G0W0+BSE predicts that LiCaCoH6 (space group F-43m) has a refractive index at 589 nm with excitons of 2.048. HSE06+BSE gives ZnCdMg₂O₄ (space group R-3m) (at 5 GPa) a refractive index at 589 nm with excitons of 2.015. HSE06+BSE gives InScN₂ (space group Pmmn) (at 4 GPa) a refractive index at 589 nm with excitons of 2.968. HSE06+BSE predicts that RhSrKH₆ (space group F-43m) (+2% biaxial strain in the (110) plane) has a refractive index at 589 nm with excitons of 2.119.